Compound  Space group  observed  Functional  Result
Al3BN4  Cm  -  r²SCAN  average high-frequency dielectric constant ε_∞ 4.46
A-type Dy2O3  -  Dy2O3 (Ia-3): electronic permittivity = 3.42 (optical region, evaporated thin film), static permittivity = 13.1 (polycrystal, 298 K)  r²SCAN  average high-frequency dielectric constant ε_∞ 4.20; average static dielectric constant 18.7; average polar phonon energy 66 meV; average phonon energy 38 meV
cubic CsMgPO4·6H2O  -  -  r²SCAN  average high-frequency dielectric constant ε_∞ 2.25